DFT results

Crystal, Symmetry, Theory, Remark, Result, experiment
a-C83H17 (1.867 g/cc), -, r²SCAN+rVV10, a learned potential made the glass, elastic modulus 158.744 GPa; average coordination number 3.117; average bond length 1.440 Å; formation energy per atom (E_form) 0.409 eV atom⁻¹; pressure (−Tr(σ)/3) -0.069 GPa, -
NbO2, I41/amd, DFT-r2SCAN, -, Young's modulus E 258 GPa; Poisson's ratio (μ) 0.29; density 5.85 g/cc; bulk modulus of elasticity 184 GPa; universal anisotropy index A^U 3.3, "NbO2 (I41/a): density = 5.9 g/cm³ (X-ray); NbO2 (tetragonal, I41/a): Poisson's ratio = 0.318 (298 K, Hill average from single-crystal constants, ultrasonic pulse), bulk modulus = 235.42 GPa (296 K, adiabatic, Hill average from single-crystal constants, ultrasonic pulse)"